Simulation summary

crystal  functional  mean ΔE for complete H2 loss [eV per molecule]  maximum mass loss as H2 [%]
tetragonal NaAlH4  DFT (r2SCAN)  0.62  7.47